PET-MAD-S 1.6 (machine-learned potential) gives GaAl₂Sb₃ (gallium aluminum antimonide) (P31m, No. 157) a conventional cell volume (12 atoms) of 352.1 Å³ and a volume per atom of 29.34 Å³.
DFT-r2SCAN predicts that Mg2Zn (Pnma) has a unit cell volume of 229.1 Å³ and a number of atoms in the cell of 12.
DFT-r2SCAN gives NaNbO3 (Pcca) a cell volume (40 atoms) of 549.6 Å³.
r2SCAN+D3(BJ) gives Al₂In₂SSe₃ (Pm, No. 6) a unit-cell volume of 209.3 Å³, a number of formula units Z of 1 and a volume per atom of 26.16 Å³.
MACE-MPA-0 (machine-learned potential) predicts that GaAs (gallium arsenide) (P6₃/mmc, No. 194) has a unit cell volume of 78.01 Å³ and a number of atoms in the cell of 4.
DFT-r2SCAN predicts that Pd₃C₂ (palladium carbide) (C2/m, No. 12) has a conventional cell volume (Z = 32) of 2043 Å³ and a volume per atom of 12.77 Å³.
DFT-r2SCAN predicts that AlMgBO₄ (Imma, No. 74) has a volume of the conventional unit cell (Z = 4) of 220.6 Å³.
DFT-PBEsol predicts that Ge₂Si₃ (Imma, No. 74) has a conventional cell volume of 420.2 Å³, a number of atoms in the cell of 20 and a volume per atom of 21.01 Å³.